{"compound": "Sr4ZnAu", "space_group": "P4/mmm", "method": "LDA", "unit cell volume [Å³]": 207.5, "number of formula units Z": 1}
{"compound": "ZnHg4Se2Te3", "space_group": "I-4m2", "method": "HSE06", "unit cell volume [Å³]": 632.8, "number of formula units Z": 2}
{"compound": "TlAlS2", "space_group": "C2/c", "method": "r²SCAN+rVV10", "unit-cell volume (Z = 16) [Å³]": 1569}
{"compound": "Cu6InSn", "space_group": "P-6m2", "method": "PBEsol", "unit-cell volume (8 atoms) [Å³]": 109.8}
{"compound": "AuCu4", "space_group": "Immm", "method": "r²SCAN+D4", "volume of the unit cell (10 atoms) [Å³]": 125.9}
{"compound": "HfTiNb2O8", "space_group": "Cm", "method": "SevenNet-l3i5 (machine-learned potential)", "unit cell volume [Å³]": 311.7, "number of formula units Z": 2, "volume per atom [Å³]": 12.99}
{"compound": "HfTiMnNi", "space_group": "P4mm", "method": "MS-PBEl", "unit cell volume [Å³]": 57.40, "number of atoms in the cell": 4, "volume per atom [Å³]": 14.35}
{"compound": "La2ZnHfO6", "space_group": "P21/c", "method": "r²SCANh", "volume of the conventional unit cell (Z = 2) [Å³]": 264.2, "volume per atom [Å³]": 13.21}
{"compound": "C4H6O2", "space_group": "Fdd2", "method": "rVV10", "unit cell volume [Å³]": 850.5, "number of atoms in the cell": 96}
{"compound": "TiSnS2Te2", "space_group": "C2", "method": "PET-OMat-S (machine-learned potential)", "unit cell volume [Å³]": 469.6, "number of atoms in the cell": 12}
{"compound": "PbHg3ZnTe5", "space_group": "R3m", "method": "optB86b-vdW+U", "cell volume (hexagonal axes, Z = 3) [Å³]": 1085}
{"compound": "defect chalcopyrite cadmium indium telluride", "method": "r2SCAN", "cell volume V [Å³]": 509.0, "number of formula units Z": 2}